Computed values

Within PBEsol, HfZrSiTa in Pm is found to have a conventional cell volume (Z = 2) of 149.7 Å³.